We ran r2SCAN+rVV10 on Ba2AuN in R-3m and found that its E_above_hull is 39 meV per atom, its E_coh is 3.96 eV/atom, its calculated density is 7.32 g cm⁻³ and its SOC-corrected formation energy is -0.670 eV/atom.
We ran r2SCAN+rVV10 on monoclinic YCoGaTe₅ in C2/m (remark: the magnetic order is undecided) and found that its energy gain of the FM state over the most stable alternative spin configuration is -2 meV per magnetic atom.
When NbSbO4 in Pna21 is calculated with HSE06, the calculated band gap is 3.7 eV. In experiments on NbSbO4 (Pna21), the band gap is 3.12 eV (powder).
When Pd(001) on Ta2O5(111) (B-type pentoxide structure) is calculated with r2SCAN+rVV10, the equilibrium interface separation d_eq is 1.69 Å.